DFT results

crystal & symmetry & case & observed & theory & remark & surface energy per unit area [J m⁻²] \\
\hline
tetragonal AlRh$_2$Ti(001) & I4/mmm & a half layer of TiAl termination above 2 Rh & - & DFT-r2SCAN & - & 2.63 \\
LaRhSi2 & Cmcm & (001) surface, 4.2 Å film & - & HSE12s+SOC & doubtful: it includes the strain energy of another functional's geometry & 1.43 \\
Sr3Nb2O7 & I4/mmm & (101) surface & - & DFT-r2SCAN & - & 1.10 \\
Co & P6/mmm & (0001) surface, 10.4 Å film & Co (Fm-3m): mean surface energy = 2.282 J/m² (high temperature, near melting point) & MACE-MPA-0 (machine-learned potential) & - & 2.18 \\
trigonal Ge$_7$Nb$_{10}$(11$\bar{2}$0) & P$\bar{3}$1m & 7.8 Å thick film & - & MACE-MPA-0 (machine-learned potential) & - & 1.96 \\
rhombohedral AlIn$_4$N$_3$P$_2$(11$\bar{2}$0) & R3m & 3.7 Å thick film & - & DFT-r2SCAN & - & 0.41 \\
tetragonal BaFeS$_5$Sm$_2$(101) & I4/mcm & - & - & DFT-r2SCAN & - & 0.69 \\
monoclinic Mn$_3$Pd$_7$(10$\bar{1}$) & C2/m & - & - & DFT-r2SCAN & - & 1.79 \\
Na2BSO4F3 & P-1 & (001) surface & - & DFT-r2SCAN & - & 0.25 \\
trigonal Bi$_6$CdTe$_4$(0001) & P3m1 & - & - & r2SCAN+rVV10 & - & 0.19 \\
orthorhombic GeTe$_3$Zr(103) & Pnma & - & - & DFT-r2SCAN & - & 0.07 \\
monoclinic GeMo$_2$O$_5$(20$\bar{1}$) & C2/c & - & - & r2SCAN+U & - & 1.28 \\
hexagonal CaHgSn(10$\bar{1}$0) & P6$_3$mc & 4.2 Å thick film & - & DFT-r2SCAN & - & 0.83 \\
trigonal O$_6$PmSbTi(10$\bar{1}$1) & P312 & - & - & DFT-r2SCAN & - & 1.05 \\
trigonal InS$_3$Si(2$\bar{1}$$\bar{1}$5) & P$\bar{3}$1m & S (out of In$_2$S$_6$) termination above 3 S (out of In$_2$S$_6$), Si, In$_2$S$_3$ (out of In$_2$S$_6$), Si, Si, In$_2$S$_5$ (out of In$_2$S$_6$) and Si & - & r2SCAN+rVV10 & - & 0.45 \\
orthorhombic AsCV$_3$(010) & Cmcm & - & - & DFT-r2SCAN & - & 1.67 \\
orthorhombic MoW$_5$(001) & Cmmm & - & - & r2SCAN+rVV10 & - & 3.83 \\
In4Se5S & C2/m & (100) surface, ending in InSe over Se & - & r2SCAN+rVV10 & - & 0.29 \\
triclinic Mg$_3$Te$_{12}$TlZn$_8$(001) & P1 & - & - & DFT-r2SCAN & - & 0.28 \\
rhombohedral C$_8$O$_{15}$S(11$\bar{2}$3) & R3 & - & - & r2SCAN+rVV10 & - & 0.11 \\
tetragonal AgGaPd$_2$(110) & P4/mmm & 4.1 Å thick film & - & DFT (LDA) & doubtful: it includes the strain energy of another functional's geometry & 1.59 \\
orthorhombic calcium metaplumbate(100) & - & 11.8 Å thick film & - & MACE-MPA-0 (machine-learned potential) & - & 0.90 \\
trigonal BaO$_8$V$_2$Zr(0001) & P$\bar{3}$m1 & a half layer of Ba termination above O & - & DFT-r2SCAN & - & 0.54 \\
CaCuZn4 & P-6m2 & (21-31) surface & - & DFT-PBEsol & - & 1.17 \\
orthorhombic N$_2$OZr$_6$(101) & Pnnm & - & - & DFT-r2SCAN & - & 2.22 \\
rhombohedral Nb$_2$GaC (niobium gallium carbide) & R$\bar{3}$m & (11$\bar{2}$0) facet, 4.7 Å thick film & - & DFT-PBEsol & - & 2.61 \\
tetragonal AgZn$_3$(211) & P$\bar{4}$m2 & - & - & DFT-r2SCAN & - & 0.95 \\
tetragonal Hg$_2$LaPd$_5$(001) & I4/mmm & - & - & DFT-r2SCAN & - & 0.99 \\
Zr15WO32 & I-42m & (001) surface & - & DFT-r2SCAN & may be polar & 1.44 \\
tetragonal AgCu2AsS4 & I-4, no. 82 & (110) slab & - & DFT-r2SCAN & may be polar & 0.34 \\
rhombohedral Ba$_6$Bi$_3$KSrTe$_3$(4$\bar{3}$$\bar{1}$1) & R3 & - & - & r2SCAN+rVV10 & - & 0.57 \\
triclinic Ga$_{15}$IrO$_{32}$Sn$_8$(110) & P1 & - & - & DFT-r2SCAN & may be polar & 0.91 \\